Formula; Symmetry; System; Functional; Electron binding energy with the valence band edge Ev taken as zero [eV]
Hf2Pd2AlSb; I-42d, tetragonal; 2p3/2 core orbital of aluminum; HSE06; 71.84